Computed values

Task: estimate the r2SCAN result for ThRhGa (P-62m, no. 189).
Answer: unit cell volume (9 atoms) 182.9 Å³

Task: estimate the MS0 result for Nb2Sn (I4/mmm).
Answer: cell volume V (6 atoms) 113.0 Å³

Task: estimate the HSE06 result for SrCaMgP2 (Cmc21).
Answer: unit cell volume 498.1 Å³, number of atoms in the cell 20 and volume per atom 24.90 Å³

Q: What does r²SCAN+rVV10 give for CrHfO₅ (P2₁2₁2, no. 18)?
A: The cell volume V is 692.7 Å³ and the number of formula units Z is 8.

Q: What does PBEsol give for calcite-type VBO₃?
A: The conventional cell volume (hexagonal axes) is 263.1 Å³ and the number of atoms in the cell is 30.

Q: What does r2SCAN give for Cd₂SnPbGe₂P₂As₂ (P1, no. 1)?
A: The cell volume V is 245.3 Å³ and the number of atoms in the cell is 10.

Task: estimate the PBEsol result for Sr₅Ca (P4/mmm, no. 123).
Answer: cell volume V (Z = 1) 295.9 Å³

Task: estimate the AM05 result for zinc-blende AlN.
Answer: volume of the conventional unit cell (Z = 4) 83.92 Å³

Q: What does r2SCAN give for Sr₂Ge₃O₈ (P2₁/c, no. 14)?
A: The cell volume V is 792.5 Å³ and the number of atoms in the cell is 52.

Task: estimate the HISS result for Pd₂AgAs (Fm-3m, no. 225).
Answer: unit cell volume 251.3 Å³, number of atoms in the cell 16 and volume per atom 15.70 Å³

Q: What does r2SCAN give for Cs12Ag6F19 (P-1)?
A: The unit cell volume (Z = 1) is 859.5 Å³.

Q: What does LDA give for B₃GaSb₄ (P3m1, no. 156)?
A: The unit cell volume is 158.2 Å³, the number of atoms in the cell is 8 and the volume per atom is 19.78 Å³.

Task: estimate the r2SCAN result for Nb₄CuGe₃ (I4/mcm, no. 140).
Answer: unit-cell volume 508.5 Å³ and number of formula units Z 4

Task: estimate the r2SCAN result for MgGa2 (Pnma).
Answer: unit-cell volume (12 atoms) 218.6 Å³ and volume per atom 18.22 Å³

Q: What does r2SCAN give for Mn6Rh5Pd (Cmmm)?
A: The volume of the unit cell is 338.9 Å³ and the number of formula units Z is 2.

Q: What does r2SCAN give for La₂AlTe (C2/m, no. 12)?
A: The unit-cell volume (Z = 4) is 522.4 Å³.

Task: estimate the PBEsol result for Ti₃C₂N (Immm, no. 71).
Answer: volume of the conventional unit cell (Z = 2) 116.2 Å³

Task: estimate the r2SCAN result for SrCaV₂O₆ (Pmn2₁, no. 31).
Answer: cell volume (20 atoms) 220.6 Å³

Task: estimate the SevenNet-l3i5 (machine-learned potential) result for Hf3TiO8 (P-4m2).
Answer: unit-cell volume 131.7 Å³ and number of formula units Z 1

Task: estimate the PBEsol result for Mg₄La₂PtCd (Amm2, no. 38).
Answer: unit cell volume (16 atoms) 388.1 Å³ and volume per atom 24.25 Å³

Q: What does PBEsol give for TaMn₄Al₃ (P4/mmm, no. 123)?
A: The conventional cell volume (8 atoms) is 102.6 Å³.

Task: estimate the optB86b-vdW result for Ni₃CuAl₂ (P4/mmm, no. 123).
Answer: unit-cell volume 69.69 Å³ and number of atoms in the cell 6

Q: What does r2SCAN give for Cu₃V₄S₈ (Cm, no. 8)?
A: The cell volume V (30 atoms) is 508.2 Å³.

Task: estimate the PBE result for Sn₄P₃ (R-3m, no. 166).
Answer: unit-cell volume (hexagonal axes, 21 atoms) 502.1 Å³ and volume per atom 23.91 Å³

Task: estimate the MACE-MPA-0 (machine-learned potential) result for BaAuO₂ (P6₃/mmc, no. 194).
Answer: conventional cell volume 191.2 Å³ and number of atoms in the cell 8

Q: What does EAM (force field) give for CoPd₃Ni₃ (Imm2, no. 44)?
A: The volume of the conventional unit cell is 179.8 Å³, the number of atoms in the cell is 14 and the volume per atom is 12.84 Å³.

Q: What does r²SCAN+rVV10 give for Ta₃MoS₈ (Cm, no. 8)?
A: The unit cell volume is 459.6 Å³ and the number of atoms in the cell is 24.

Q: What does r2SCAN give for Sc₃Pd₁₂Bi (P4/mmm, no. 123)?
A: The unit cell volume (16 atoms) is 256.8 Å³.

Q: What does r2SCAN give for AgSbHF5 (I4mm)?
A: The cell volume V is 287.2 Å³ and the number of formula units Z is 2.

Q: What does HSE06 give for ScAg₃Zn₈ (P3m1, no. 156)?
A: The cell volume (Z = 1) is 192.6 Å³ and the volume per atom is 16.05 Å³.

Task: estimate the PBEsol result for Mn5CoPd3Pt (P4mm).
Answer: unit cell volume 137.8 Å³ and number of atoms in the cell 10

Task: estimate the PET-MAD-S 1.6 (machine-learned potential) result for InSb (I4₁/amd, no. 141).
Answer: volume of the conventional unit cell (8 atoms) 216.7 Å³